First-principles data

With DFT (r2SCAN), we obtain for AlZn2Cu3 [Cmmm, orthorhombic] (remark: without LO-TO splitting) a highest zone-center phonon of 307 cm⁻¹.
With HSE06+D3, we obtain for InSeH [Pm, monoclinic] a density of 4.278 g/cm³, a mean distance to the nearest neighbour of 2.008 Å, a lattice constant a of 4.023 Å, a lattice constant b of 10.79 Å, a lattice constant c of 4.023 Å and a β of the conventional cell of 120.0 °.
With r2SCAN+U, we obtain for CrFe2O5 [C2/c, monoclinic] an energy above hull of 60 meV/atom and a density of 4.99 g/cm³.
With r2SCAN+rVV10, we obtain for Sb2Se2Te [R3m] (+2.4% uniaxial strain along [1-100], other dimensions held) a calculated band gap of 0.40 eV.
Calculations on ordered PbSe0.8Te0.2 [P3m1, trigonal] with SevenNet-l3i5 (machine-learned potential) yield a volume of 38.6 Å³ per atom.
Calculations on NiCo [P-3m1, trigonal] with DFT (r2SCAN) yield an interband ε2 (3 eV) of 13 and an interband ε2 (5 eV) of 4.4.
With DFT (r2SCAN), we obtain for Nb4CuNa3O12 [P-1, triclinic] a magnetic moment of 0.00 μB per atom.
Calculations on Sn2Sr [R-3m, rhombohedral] with DFT (r2SCAN) yield a bulk modulus of 38 GPa.